Calculated properties

SrTl₂O₄ (space group Pnma) by r2SCAN → heat capacity Cv at 50 K 39.2 J/(mol K), heat capacity Cv at 100 K 82.6 J/(mol K), heat capacity Cv at 200 K 132.3 J/(mol K), heat capacity Cv at 298 K 151.9 J/(mol K), heat capacity Cv at 600 K 168.0 J/(mol K), heat capacity Cv at 1000 K 172.2 J/(mol K)
epsilon-tantalum mononitride (TaN) (space group P6̄2m) by r2SCAN → heat capacity Cv at 50 K 5.0 J/(mol K), heat capacity Cv at 100 K 15.4 J/(mol K), heat capacity Cv at 200 K 27.6 J/(mol K), heat capacity Cv at 298 K 35.8 J/(mol K), heat capacity Cv at 600 K 45.4 J/(mol K), heat capacity Cv at 1000 K 48.2 J/(mol K); vs measured: heat capacity 41 J/(mol K) (ε, hexagonal)